Computed values

IrNbO2Cl4 (C2/m, no. 12) by derived from perturbation theory for the dielectric response (r²SCAN) -> highest principal index of refraction 2.52, largest principal value of Z*(Nb) 9.10 e